Simulation summary

- film of trirutile Bi2MgO6(110) on cubic Na2Se(110): r2SCAN+rVV10 ideal work of separation (W_sep) 1.56 J m⁻², shortest nearest-neighbor distance across the interface 2.18 Å, dipole potential step across the interface 2.34 eV
- F-43m GaP(110) on R-3 Y6WO12(01-12): r2SCAN+rVV10 ideal work of separation (W_sep) 1.27 J m⁻², shortest nearest-neighbor distance across the interface 1.88 Å, dipole potential step across the interface 2.38 eV
- interface between Mo(110) and ThO2(111): r2SCAN+rVV10 (remark: this method failed a lab check: a work of adhesion's change between two substrates) separation work 1.55 J m⁻², work of adhesion (capped at twice the metal surface energy) 1.55 J m⁻², contact angle θ 123 °
- film of hexagonal Ru(10-10) on γ′-Cu3Al(100), lattice match 3: r2SCAN+rVV10 ideal work of separation (W_sep) 4.42 J m⁻², shortest nearest-neighbor distance across the interface 2.52 Å, contact potential difference 0.0561 eV